Calculated properties

Task: estimate the r2SCAN meta-GGA result for orthorhombic La-Pt-Al compound La3Pt2Al9 (No. 71).
Answer: Al 3p orbital occupancy per atom 2.2 and occupied Al 3p band center relative to the Fermi level -3.04 eV

Q: What does r²SCAN+U give for trigonal strontium yttrium iron oxide Sr3YFe2O9 (No. 164)?
A: The Y 4d orbital occupancy per atom is 1.4, the occupied Y 4d band center relative to the Fermi level is -3.11 eV, the Fe 3d orbital occupancy per atom is 5.6, the occupied Fe 3d band center relative to the Fermi level is -5.91 eV, the O 2p orbital occupancy per atom is 5.0 and the occupied O 2p band center relative to the Fermi level is -2.42 eV.

Task: estimate the r²SCAN+rVV10 result for trigonal barium lead chloride BaPb2Cl6 (No. 162).
Answer: Ba 5p orbital occupancy per atom 6.0, Ba 5p-band center vs. VBM (occupied states) -11.23 eV, Pb 6s orbital occupancy per atom 2.0, Pb 6s-band center vs. VBM (occupied states) -5.78 eV, Pb 6p orbital occupancy per atom 1.2 and Cl 3p orbital occupancy per atom 5.6

Q: What does r2SCAN meta-GGA give for tetragonal Sr-La-Mg compound SrLa2Mg3 (No. 123)?
A: The La 5d orbital occupancy per atom is 2.8, the occupied La 5d band center relative to the Fermi level is -1.12 eV, the La 4f orbital occupancy per atom is 0.1 and the occupied La 4f band center relative to the Fermi level is -0.61 eV.

Q: What does r²SCAN+U give for orthorhombic sodium manganese chloride Na2MnCl4 (No. 55)?
A: The Mn 3d orbital occupancy per atom is 5.2, the Mn 3d-band center vs. VBM (occupied states) is -2.66 eV, the Cl 3p orbital occupancy per atom is 5.7 and the Cl 3p-band center vs. VBM (occupied states) is -2.12 eV.

Task: estimate the r²SCAN+rVV10 result for hexagonal Cu2SbTe2 (No. 194).
Answer: Cu 3d orbital occupancy per atom 9.7, occupied Cu 3d band center relative to the Fermi level -3.49 eV, Sb 5s orbital occupancy per atom 1.9, occupied Sb 5s band center relative to the Fermi level -9.34 eV, Sb 5p orbital occupancy per atom 3.2 and occupied Sb 5p band center relative to the Fermi level -4.10 eV

Task: estimate the r2SCAN meta-GGA result for tetragonal La-Pd-Pt-Ga compound La2PdPt4Ga3 (No. 115).
Answer: Pt 5d orbital occupancy per atom 8.9, occupied Pt 5d band center relative to the Fermi level -3.62 eV, Ga 4s orbital occupancy per atom 1.2, occupied Ga 4s band center relative to the Fermi level -6.87 eV, Ga 4p orbital occupancy per atom 2.1 and occupied Ga 4p band center relative to the Fermi level -3.40 eV

Task: estimate the r²SCAN+rVV10 result for Fr3As2Br9 (P-3m1).
Answer: As 4s orbital occupancy per atom 1.9, As 4s-band center vs. VBM (occupied states) -9.72 eV, As 4p orbital occupancy per atom 2.4, Br 4p orbital occupancy per atom 5.4 and Br 4p-band center vs. VBM (occupied states) -1.78 eV